Crystal & Space group & System & Method & Remark & Result \\
\hline
Mg₃Al₂Ge₃(111) & Pnma & - & r2SCAN & - & surface energy σ 0.8 J m-2 \\
tetragonal Ti₅Si₄(001) grown on MoSi2-type OsAl₂(001) & - & - & r²SCAN+rVV10 & - & shortest film–substrate distance 2.37 Å; potential step due to the interface dipole 0.52 eV \\
YZn₂Ge & P4/mmm & biaxially strained by +0.8% in the (001) plane & MN12-SX & - & average DOS within approximately ±0.2 eV of the Fermi level 0.260 states/eV per atom; avg. Fermi velocity vF 10.55 10⁵ m/s \\
Rh₆Al₂B & Fm-3m & - & r2SCAN & - & ⟨V_Bader⟩(Rh) 16.8 Å3; ⟨V_Bader⟩(Al) 6.6 Å3; ⟨V_Bader⟩(B) 5.1 Å3 \\
Ta₂Rh₂Pt & C2/m & - & r2SCAN & - & imaginary dielectric function ε2 (interband only) at 0.5 eV 90; imaginary dielectric function ε2 (interband only) at 0.75 eV 68; imaginary dielectric function ε2 (interband only) at 1 eV 49; imaginary dielectric function ε2 (interband only) at 1.25 eV 34; imaginary dielectric function ε2 (interband only) at 1.5 eV 33; imaginary dielectric function ε2 (interband only) at 2 eV 28 \\
CaNb2O6 & Pbcn & - & derived from the study of a defect (r²SCAN, against HSE06's band edges), and from the study of self-trapping (r²SCAN, with the carrier's self-interaction removed) & - & ΔE for replacing h⁺ with H⁺ -1.90 eV \\
BaAl₄O₇ & Pmn2₁ & T/K = 600 & r2SCAN & - & lattice thermal conductivity κL in the a direction 1.3 W/m-K; b-axis lattice thermal conductivity 1.9 W/m-K; lattice thermal conductivity κl in the c direction 2.2 W/m-K \\
LiBaTe2 & P4/nmm & - & r²SCAN+rVV10 & - & Ba 5d partial density of states at the Fermi level per eV per Ba atom 0.066; Te 5s partial density of states at the Fermi level per eV per Te atom 0.007; Te 5p partial density of states at the Fermi level per eV per Te atom 0.19 \\
Ca₂AgAuCu₂Si₄ & C222 & - & HISS+SOC & - & V/N 18 Å^3/atom \\
Ca3CuIrO6 & C2/c & neutral Cu vacancy, Cu-rich & r2SCAN & - & formation energy of the unrelaxed defect 1.89 eV; Δμ_tot 1 Bohr magnetons \\
HfTiAuN & Cmcm & - & r2SCAN & - & Fermi-level density of states g(EF) in the presence of SOC 0.29 per eV per atom \\
inverse perovskite Ba₃PbO & - & - & N12 & - & Voigt–Reuss–Hill shear modulus 26.47 GPa; isotropic Young's modulus in the Voigt–Reuss–Hill (VRH) scheme 63.69 GPa; elastic tensor component C11 65.22 GPa; elastic tensor component C12 21.05 GPa; elastic tensor component C44 29.87 GPa; ν_VRH 0.203 \\
NdIrSi₃ & I4mm & - & r2SCAN & metallic, and in good metals electrons carry most of the heat & electronic thermal conductivity from the Wiedemann–Franz law at 300 K 26 W/m-K; B/G 1.93; longitudinal speed of sound 5.37 km/s; transverse acoustic velocity 2.98 km/s; average sound speed v_avg 3.32 km/s; Debye temperature 379 K; glass limit of κ_lat 0.93 W/m-K \\
diopside (CaMgSi₂O₆) & - & (13-1)-oriented surface & r2SCAN & - & surface energy σ 1.2 J m-2 \\
Ti₄Rh₄Pt₅ & I4/m & - & r2SCAN & - & real part of the relative permittivity at 633 nm 7.1; dielectric loss factor ε″ at 633 nm wavelength 33 \\
Ca₂HfO₄ & Pbam & antisite Ca on the Hf sublattice & r²SCAN with HSE06 band edges & further charges may be stable & average phonon energy ⟨ħω⟩ for electron trapping at a defect of charge -1 56 meV \\
ScNi₆In₆ & Immm & - & r2SCAN & - & bulk modulus B 124 GPa \\
Cu₂CdSiSe₃S & Cm & - & r²SCAN + SOC & - & r²SCAN bandgap including SOC 0.89 eV \\
LaY2As3 & P-3m1 & - & r²SCAN+rVV10 & - & opaque-surface solar absorptance α_sol 63 %; luminous transmittance of a 10 nm thick film 42 %; spectral width of the hyperbolic regime 0.00 eV; average interband ε₂ between 800 and 2500 nm 7.7 \\
Ba₅Ca₄ & I4/mmm & - & r2SCAN & - & saturation magnetization 0.014 T; P(EF) 1 % \\
Li₄NpO₅ & I4/m & - & r²SCAN+rVV10 & - & total magnetic moment per atom 0.0 μB/atom \\
Mn₂Fe₃Al₄ & I4/mmm & - & r2SCAN & - & total magnetic moment per atom 0.0 μB/atom \\
MAX-phase Ti₂GaN(0001) on top of hexagonal WSe₂(0001) & - & - & r²SCAN+rVV10 with HSE06 band edges & this method failed a lab check: a barrier's change between two metals on one substrate & electron Schottky barrier 0.613 eV; hole Schottky barrier 0.802 eV \\
ordered Hf₀.₅Zr₀.₅Ir₃ & P4/mmm & - & r2SCAN & - & electron occupation of the 5d subshell per hafnium atom 3.1; Hf 5d-band center vs. EF (occupied states) -3.32 eV; electron occupation of the 4d subshell per zirconium atom 3.1; Zr 4d-band center vs. EF (occupied states) -3.19 eV; electron occupation of the 5d subshell per iridium atom 7.9; Ir 5d-band center vs. EF (occupied states) -3.02 eV \\
CaScF5 & C2/c & - & r2SCAN & - & EFG tensor eigenvalue Vzz for Ca -3.26 ×10²¹ V/m²; EFG asymmetry parameter η at the Ca site 0.29; size of the Ca NMR quadrupolar coupling CQ 3.22 MHz; frequency of the uppermost Ca NQR line 0.684 MHz; EFG tensor eigenvalue Vzz for Sc 4.37 ×10²¹ V/m²; EFG asymmetry parameter η at the Sc site 0.69 \\
Y₆Al₅InO₁₈ & Cm & - & r2SCAN & - & formation energy per atom -3.4 eV atom⁻¹ \\
K₂SiN₂ & Ibam & - & r2SCAN & - & EFG tensor eigenvalue Vzz for K -3.78 ×10²¹ V/m²; EFG asymmetry parameter η at the K site 0.11; size of the K NMR quadrupolar coupling CQ 5.50 MHz; frequency of the uppermost K NQR line 2.76 MHz; EFG tensor eigenvalue Vzz for Si -2.03 ×10²¹ V/m²; EFG asymmetry parameter η at the Si site 0.43 \\
TiNb₃Al₂C₂ & P3m1 & - & r2SCAN & - & shear modulus of elasticity 122 GPa; tensile modulus 298 GPa \\
amorphous Al59Na30Ti11 oxide & - & - & r²SCAN+rVV10 & a learned potential made the glass & density 2.821 g/cc; tensile modulus 91.498 GPa; avg. CN of cations 4.698; mean bond length 2.023 Å; formation energy per atom (E_form) -2.998 eV atom⁻¹ \\
rhombohedral LaAlO₃ & - & complex of a substitutional Si impurity at the Al site and a missing Al atom & HSE06 & the host may rearrange around Si_Al–v_Al(+2) & net magnetic moment of the defect with charge +2 2 Bohr magnetons \\
CsCl-type ZrOs & - & - & r2SCAN & - & imaginary dielectric function ε2 (interband only) at 0.5 eV 2.8; imaginary dielectric function ε2 (interband only) at 0.75 eV 8.5; imaginary dielectric function ε2 (interband only) at 1 eV 18; imaginary dielectric function ε2 (interband only) at 1.25 eV 17; imaginary dielectric function ε2 (interband only) at 1.5 eV 16; imaginary dielectric function ε2 (interband only) at 2 eV 23 \\
Pd₁₂ZnAl₃ & P4/mmm & - & r2SCAN & - & Pd 4d partial density of states at the Fermi level per eV per Pd atom 0.84; Zn 3d partial density of states at the Fermi level per eV per Zn atom 0.015; Al 3p partial density of states at the Fermi level per eV per Al atom 0.13 \\